DFT results

We ran MACE-MPA-0 (machine-learned potential) on Mg₃STe₃Zn (R3m) and found that its bulk modulus is 44 GPa.

We ran r2SCAN+rVV10 on Br₈Hg₂InK (P1̄) and found that its volume is 32.3 Å³ per atom.

When Be₇H₂₀Mg₃ (Pc) is calculated with r2SCANh, the formation energy is -0.14 eV per atom.

When O₄SSiY₂ (Pbcm) is calculated with r²SCAN, the electron density of states mass is 1.0 m_e, the effective density of conduction states at 300 K is 2.6e+19 per cm³, the distance to the next conduction band is 0.10 eV, the hole mass is 0.88 m_e, the hole density of states mass is 3.2 m_e and the effective density of valence states at 300 K is 1.4e+20 per cm³.

We ran r²SCAN on α-Ta5Si3 (I4/mcm) and found that its highest mode slope is 3.1 cm-1/GPa, its highest mode Gruneisen parameter is 1.47, its least Gruneisen parameter of modes from 50 cm-1 is 1.2 and its bulk modulus is 230 GPa.

When CsDyMo₂O₈ (P2/c) is calculated with r²SCAN, the elastic constant (C11) is 50.3 GPa, the elastic constant (C12) is 30.4 GPa, the elastic constant (C13) is 18.8 GPa, the elastic constant (C22) is 112 GPa, the elastic constant (C23) is 29.0 GPa and the elastic constant (C33) is 65.2 GPa.

When SrAg3S3 (R-3) is calculated with HSE, the calculated band gap is 0.00 eV.

We ran r2SCAN+U on MnNb3O6 (C2/m) and found that its gap slope with pressure is -4.6 meV/GPa, its calculated gap slope with log volume is 0.89 eV, its calculated least direct gap slope with log volume is 3.02 eV, its log moment slope with log volume is 0.31 and its hydrostatic bulk modulus is 193 GPa.

We ran r²SCAN on a (111) slab of RhScZn₄ (F4̄3m) (terminated by Sc over Zn) and found that its work function is 3.65 eV.

When HMn₄Ti₄ (I4/mmm) (double counting: fixed, bands: r2scan, kelvin: 600) is calculated with r2SCAN+DMFT at 600 K with a fixed double counting, the magnetic ions' share of the states at the poorer edge of the gap by DMFT, taken as 0 if there is no gap or a wide band sets it is 0.00 %.

We ran r²SCAN on Hg₃Mg₃Se₅Te (P3m1) and found that its volume is 28.9 Å³ per atom.

We ran PBE0 on cobalt(II) titanate (R3̄) and found that its highest phonon at Γ with LO-TO splitting is 779 cm⁻¹.